Computed values

Calculations on ScIr₂O₆ (space group P-31m) with r²SCAN yield a max. atomic-sphere spin moment ms of 0.62 μB.

With r²SCAN, we obtain for MnFeAlB₂ (space group Amm2) a max. atomic-sphere spin moment ms of 1.78 μB.

Calculations on Sc₂WFe₃ (space group P6₃/mmc) with r²SCAN yield a max. atomic-sphere spin moment ms of 2.27 μB.

Calculations on ZrMnZn₁₁ (space group C2/m) with r²SCAN yield a max. atomic-sphere spin moment ms of 3.53 μB.

With r²SCAN, we obtain for Sc₅Co₂Zn (space group I4/mcm) a max. atomic-sphere spin moment ms of 0.64 μB.

Calculations on Nb2Mn4Si5 (space group Ibam) with r²SCAN yield a max. atomic-sphere spin moment ms of 2.62 μB and an energy of the most stable non-altermagnetic spin configuration with respect to the most stable altermagnetic one of -122 meV per magnetic atom.

Calculations on Mn₂SnF₈ (space group C2/m) with r2SCAN+U yield a max. atomic-sphere spin moment ms of 4.25 μB.

With r2SCAN+rVV10, we obtain for Rb₃Ca₂UTe₆ (space group C2/m) a max. atomic-sphere spin moment ms of 1.70 μB.